[HSE06 hybrid DFT] VMnGa [I4mm], +1.5% uniaxial strain along [001]: average DOS within approximately ±0.2 eV of the Fermi level = 0.550 states/eV per atom, ⟨vF⟩ = 4.259 10⁵ m/s, ΔE vs. the undeformed cell = 1.653 meV/atom, uniaxial stress σ (positive in tension) = 2.530 GPa
[DFT (PBEsol)] TiWCo3 [Cc]: average DOS within approximately ±0.2 eV of the Fermi level = 0.931 states/eV per atom